DFT results

Ti2Ru4NiAl3 in P4mm by PBEsol → cell volume (10 atoms) 134.1 Å³
Ga2Sb2TeS3Se2 in P1 by MACE-MPA-0 (machine-learned potential) → cell volume 313.8 Å³, number of formula units Z 1
Y3PdLi2 in P4/mmm by PBEsol → cell volume 140.0 Å³, number of formula units Z 1, volume per atom 23.33 Å³
TiSe2 (titanium diselenide) in P63mc by r²SCAN+rVV10 → cell volume 134.6 Å³, number of formula units Z 2, volume per atom 22.44 Å³
Al2PSb in R3m by PBEsol → cell volume (hexagonal axes) 295.5 Å³, number of atoms in the cell 12, volume per atom 24.63 Å³
InGa2As3 in P3m1 by PET-MAD-S 1.6+D3(BJ) (machine-learned potential) → cell volume 145.9 Å³, number of formula units Z 1, volume per atom 24.32 Å³
WReSe2Te2 in P3m1 by rev-vdW-DF2 → cell volume (Z = 1) 136.3 Å³, volume per atom 22.72 Å³
Cs2LiCrBr6 in P-3m1 by SevenNet-0 (machine-learned potential) → cell volume (10 atoms) 335.9 Å³
Pb3GeO8 in P-4m2 by r2SCAN → cell volume (Z = 1) 175.1 Å³
cubic SrVO3 in Pm-3m by vdW-DF2 → cell volume 61.22 Å³, number of atoms in the cell 5
SrMnF6 in R-3m by PET-OMat-S (machine-learned potential) → cell volume (hexagonal axes) 314.9 Å³, number of atoms in the cell 24
Cu2Sb-type manganese aluminum germanide in P4/nmm by r2SCAN → cell volume 89.04 Å³, number of atoms in the cell 6, volume per atom 14.84 Å³
InNbCN in P-6m2 by r2SCAN → cell volume (Z = 2) 96.89 Å³
KAgO2 in C2/m by MACE-MPA-0 (machine-learned potential) → cell volume (8 atoms) 138.2 Å³
SnCdTe2 in R-3m by PET-MAD-S 1.6 (machine-learned potential) → cell volume (hexagonal axes) 362.6 Å³, number of atoms in the cell 12, volume per atom 30.22 Å³
C2H6O2N4 in P21/c by r²SCAN+rVV10 → cell volume (Z = 2) 218.1 Å³, volume per atom 7.790 Å³
RbLuS2 in R-3m by PBEsol → cell volume (hexagonal axes) 303.8 Å³, number of formula units Z 3
ZrSiAs in Pnma by r2SCAN → cell volume (Z = 4) 217.9 Å³, volume per atom 18.16 Å³
Cs2O (cesium oxide) in R-3m by PET-MAD-S 1.6 (machine-learned potential) (remark: doubtful: it relaxed to a cell whose proportions differ from the given one's by over 8%) → cell volume (hexagonal axes) 362.6 Å³, number of formula units Z 3, volume per atom 40.29 Å³
MnPd8Ga2 in C2/m by r2SCAN → cell volume 325.6 Å³, number of atoms in the cell 22
InGa3AlSb5 in R3m by PBEsol → cell volume (hexagonal axes, 30 atoms) 895.9 Å³
CdReCO6 in P-1 by r2SCAN → cell volume 319.0 Å³, number of formula units Z 2, volume per atom 17.72 Å³
Pb4SSe3 in Pmm2 by LDA (remark: doubtful) → cell volume 216.4 Å³, number of formula units Z 1, volume per atom 27.05 Å³
TiCu4Al in Cmmm by r2SCAN → cell volume (12 atoms) 151.8 Å³, volume per atom 12.65 Å³